First-principles data

Calculations on YbCuAl2 (R-3m) with r2SCAN meta-GGA yield a 298 K rms displacement ⟨u_c²⟩^(1/2) of ytterbium atoms of 0.082 Å, an rms thermal displacement of Yb atoms normal to the c axis at 298 K of 0.084 Å, a 298 K rms displacement ⟨u_c²⟩^(1/2) of copper atoms of 0.080 Å, an rms thermal displacement of Cu atoms normal to the c axis at 298 K of 0.113 Å, a 298 K rms displacement ⟨u_c²⟩^(1/2) of aluminum atoms of 0.091 Å and an rms thermal displacement of Al atoms normal to the c axis at 298 K of 0.080 Å. With r2SCAN meta-GGA, we obtain for D022 Ni₃V (I4/mmm) a 298 K rms displacement ⟨u_c²⟩^(1/2) of vanadium atoms of 0.062 Å, an rms thermal displacement of V atoms normal to the c axis at 298 K of 0.060 Å, a 298 K rms displacement ⟨u_c²⟩^(1/2) of nickel atoms of 0.063 Å and an rms thermal displacement of Ni atoms normal to the c axis at 298 K of 0.062 Å. With r2SCAN+rVV10, we obtain for GdRbS₂ (R3̄m) a 298 K rms displacement ⟨u_c²⟩^(1/2) of rubidium atoms of 0.108 Å, an rms thermal displacement of Rb atoms normal to the c axis at 298 K of 0.127 Å, a 298 K rms displacement ⟨u_c²⟩^(1/2) of gadolinium atoms of 0.094 Å, an rms thermal displacement of Gd atoms normal to the c axis at 298 K of 0.078 Å, a 298 K rms displacement ⟨u_c²⟩^(1/2) of sulfur atoms of 0.094 Å and an rms thermal displacement of S atoms normal to the c axis at 298 K of 0.089 Å. With r2SCAN meta-GGA, we obtain for BaAs₂O₆ (P3̄1m) a 298 K rms displacement ⟨u_c²⟩^(1/2) of barium atoms of 0.071 Å, an rms thermal displacement of Ba atoms normal to the c axis at 298 K of 0.095 Å, a 298 K rms displacement ⟨u_c²⟩^(1/2) of arsenic atoms of 0.071 Å, an rms thermal displacement of As atoms normal to the c axis at 298 K of 0.057 Å, a 298 K rms displacement ⟨u_c²⟩^(1/2) of oxygen atoms of 0.084 Å and an rms thermal displacement of O atoms normal to the c axis at 298 K of 0.078 Å. Calculations on V₃LaO₉ (P2₁/m) with r2SCAN meta-GGA yield an RMS atomic displacement (La, a axis, 298 K) of 0.086 Å, a u_rms(La) along b at 298 K of 0.116 Å, a 298 K rms displacement ⟨u_c²⟩^(1/2) of lanthanum atoms of 0.080 Å, an RMS atomic displacement (V, a axis, 298 K) of 0.090 Å, a u_rms(V) along b at 298 K of 0.080 Å and a 298 K rms displacement ⟨u_c²⟩^(1/2) of vanadium atoms of 0.075 Å. Calculations on ZnS₂O₆F₂ (P3̄) with r2SCAN+rVV10 yield a 298 K rms displacement ⟨u_c²⟩^(1/2) of fluorine atoms of 0.126 Å and an rms thermal displacement of F atoms normal to the c axis at 298 K of 0.167 Å. With r2SCAN meta-GGA, we obtain for Ni₂YB₂C (I4/mmm) a 298 K rms displacement ⟨u_c²⟩^(1/2) of yttrium atoms of 0.083 Å, an rms thermal displacement of Y atoms normal to the c axis at 298 K of 0.060 Å, a 298 K rms displacement ⟨u_c²⟩^(1/2) of nickel atoms of 0.069 Å, an rms thermal displacement of Ni atoms normal to the c axis at 298 K of 0.065 Å, a 298 K rms displacement ⟨u_c²⟩^(1/2) of boron atoms of 0.081 Å and an rms thermal displacement of B atoms normal to the c axis at 298 K of 0.078 Å. Calculations on Nd2HfS5 (Pnma) with r2SCAN meta-GGA yield an RMS atomic displacement (S, a axis, 298 K) of 0.088 Å, a u_rms(S) along b at 298 K of 0.080 Å and a 298 K rms displacement ⟨u_c²⟩^(1/2) of sulfur atoms of 0.081 Å. Calculations on Aurivillius-phase Ta₂Bi₂SrO₉ (Cmc2₁) with r2SCAN meta-GGA yield an RMS atomic displacement (Ta, a axis, 298 K) of 0.066 Å, a u_rms(Ta) along b at 298 K of 0.053 Å, a 298 K rms displacement ⟨u_c²⟩^(1/2) of tantalum atoms of 0.053 Å, an RMS atomic displacement (O, a axis, 298 K) of 0.092 Å, a u_rms(O) along b at 298 K of 0.092 Å and a 298 K rms displacement ⟨u_c²⟩^(1/2) of oxygen atoms of 0.092 Å. With r2SCAN meta-GGA, we obtain for TiNbP₃O₁₂ (R3c) a 298 K rms displacement ⟨u_c²⟩^(1/2) of titanium atoms of 0.073 Å, an rms thermal displacement of Ti atoms normal to the c axis at 298 K of 0.069 Å, a 298 K rms displacement ⟨u_c²⟩^(1/2) of niobium atoms of 0.068 Å, an rms thermal displacement of Nb atoms normal to the c axis at 298 K of 0.064 Å, a 298 K rms displacement ⟨u_c²⟩^(1/2) of phosphorus atoms of 0.080 Å and an rms thermal displacement of P atoms normal to the c axis at 298 K of 0.071 Å. Calculations on VSrTeO₆ (P3̄1c) with r2SCAN meta-GGA yield a 298 K rms displacement ⟨u_c²⟩^(1/2) of oxygen atoms of 0.097 Å and an rms thermal displacement of O atoms normal to the c axis at 298 K of 0.093 Å. With r2SCAN meta-GGA, we obtain for Mg₂Cu₃SbO₆ (R3̄c) a 298 K rms displacement ⟨u_c²⟩^(1/2) of copper atoms of 0.062 Å, an rms thermal displacement of Cu atoms normal to the c axis at 298 K of 0.122 Å, a 298 K rms displacement ⟨u_c²⟩^(1/2) of magnesium atoms of 0.088 Å, an rms thermal displacement of Mg atoms normal to the c axis at 298 K of 0.069 Å, a 298 K rms displacement ⟨u_c²⟩^(1/2) of antimony atoms of 0.058 Å and an rms thermal displacement of Sb atoms normal to the c axis at 298 K of 0.057 Å. Calculations on Rh₄Zr₃ (R3̄) with r2SCAN meta-GGA yield a 298 K rms displacement ⟨u_c²⟩^(1/2) of zirconium atoms of 0.101 Å, an rms thermal displacement of Zr atoms normal to the c axis at 298 K of 0.087 Å, a 298 K rms displacement ⟨u_c²⟩^(1/2) of rhodium atoms of 0.101 Å and an rms thermal displacement of Rh atoms normal to the c axis at 298 K of 0.097 Å. With r2SCAN meta-GGA, we obtain for WLa₂O₆ (P2₁2₁2₁) an RMS atomic displacement (O, a axis, 298 K) of 0.097 Å, a u_rms(O) along b at 298 K of 0.098 Å and a 298 K rms displacement ⟨u_c²⟩^(1/2) of oxygen atoms of 0.093 Å. Calculations on Ba3HfZr2O9 (P-3m1) with r2SCAN meta-GGA yield a 298 K rms displacement ⟨u_c²⟩^(1/2) of barium atoms of 0.084 Å, an rms thermal displacement of Ba atoms normal to the c axis at 298 K of 0.084 Å, a 298 K rms displacement ⟨u_c²⟩^(1/2) of hafnium atoms of 0.053 Å, an rms thermal displacement of Hf atoms normal to the c axis at 298 K of 0.053 Å, a 298 K rms displacement ⟨u_c²⟩^(1/2) of zirconium atoms of 0.055 Å and an rms thermal displacement of Zr atoms normal to the c axis at 298 K of 0.054 Å. Calculations on Rb2S3 (Cmc21) with r2SCAN+rVV10 yield an RMS atomic displacement (Rb, a axis, 298 K) of 0.164 Å, a u_rms(Rb) along b at 298 K of 0.147 Å, a 298 K rms displacement ⟨u_c²⟩^(1/2) of rubidium atoms of 0.162 Å, an RMS atomic displacement (S, a axis, 298 K) of 0.140 Å, a u_rms(S) along b at 298 K of 0.155 Å and a 298 K rms displacement ⟨u_c²⟩^(1/2) of sulfur atoms of 0.156 Å. With r2SCAN+rVV10, we obtain for C10H8CdN2O2S2 (P21/c) an RMS atomic displacement (N, a axis, 298 K) of 0.126 Å, a u_rms(N) along b at 298 K of 0.134 Å, a 298 K rms displacement ⟨u_c²⟩^(1/2) of nitrogen atoms of 0.126 Å, an RMS atomic displacement (H, a axis, 298 K) of 0.191 Å, a u_rms(H) along b at 298 K of 0.230 Å and a 298 K rms displacement ⟨u_c²⟩^(1/2) of hydrogen atoms of 0.201 Å. With r2SCAN meta-GGA, we obtain for Sc₂YN₃ (Immm) an RMS atomic displacement (Y, a axis, 298 K) of 0.053 Å, a u_rms(Y) along b at 298 K of 0.053 Å, a 298 K rms displacement ⟨u_c²⟩^(1/2) of yttrium atoms of 0.057 Å, an RMS atomic displacement (Sc, a axis, 298 K) of 0.063 Å, a u_rms(Sc) along b at 298 K of 0.065 Å and a 298 K rms displacement ⟨u_c²⟩^(1/2) of scandium atoms of 0.060 Å. With r2SCAN+U, we obtain for K₂Co(H₂P₂O₇)₂·2H₂O (P1̄) an RMS atomic displacement (O, a axis, 298 K) of 0.134 Å, a u_rms(O) along b at 298 K of 0.143 Å and a 298 K rms displacement ⟨u_c²⟩^(1/2) of oxygen atoms of 0.127 Å. With r2SCAN+U, we obtain for MnTe₂O₅ (Pbcn) an RMS atomic displacement (Mn, a axis, 298 K) of 0.100 Å, a u_rms(Mn) along b at 298 K of 0.094 Å, a 298 K rms displacement ⟨u_c²⟩^(1/2) of manganese atoms of 0.090 Å, an RMS atomic displacement (Te, a axis, 298 K) of 0.085 Å, a u_rms(Te) along b at 298 K of 0.088 Å and a 298 K rms displacement ⟨u_c²⟩^(1/2) of tellurium atoms of 0.100 Å. Calculations on Pb₂TlCl₅ (P2₁/c) with r2SCAN+rVV10 yield an RMS atomic displacement (Tl, a axis, 298 K) of 0.170 Å, a u_rms(Tl) along b at 298 K of 0.175 Å, a 298 K rms displacement ⟨u_c²⟩^(1/2) of thallium atoms of 0.193 Å, an RMS atomic displacement (Pb, a axis, 298 K) of 0.135 Å, a u_rms(Pb) along b at 298 K of 0.140 Å and a 298 K rms displacement ⟨u_c²⟩^(1/2) of lead atoms of 0.140 Å. Calculations on In₂Pt₈As (P4/mmm) with r2SCAN meta-GGA yield a 298 K rms displacement ⟨u_c²⟩^(1/2) of platinum atoms of 0.075 Å, an rms thermal displacement of Pt atoms normal to the c axis at 298 K of 0.075 Å, a 298 K rms displacement ⟨u_c²⟩^(1/2) of indium atoms of 0.076 Å, an rms thermal displacement of In atoms normal to the c axis at 298 K of 0.075 Å, a 298 K rms displacement ⟨u_c²⟩^(1/2) of arsenic atoms of 0.070 Å and an rms thermal displacement of As atoms normal to the c axis at 298 K of 0.073 Å.